compound & space group & method & remark & bulk over shear modulus & longitudinal sound speed [km/s] & transverse sound speed [km/s] & mean sound speed [km/s] & Debye temperature [K] & minimum lattice thermal conductivity [W/(m K)] \\
\hline
Sc₄SiPTe₂ & P2/m, monoclinic & r2SCAN meta-GGA & metallic, and in good metals electrons carry most of the heat & 1.51 & 5.69 & 3.37 & 3.73 & 394 & 0.87 \\